## orthorhombic Sc3Te [Cmcm, #63]
r2SCAN results
DOS at the Fermi level: 0.73 per eV per atom

## Pbcn AlTaO4(010) on P42/mnm MgSb2O6(100)
r²SCAN+rVV10 results
interface separation energy: 1.31 J/m²
shortest interatomic distance across the interface: 1.81 Å
interface dipole: -0.95 eV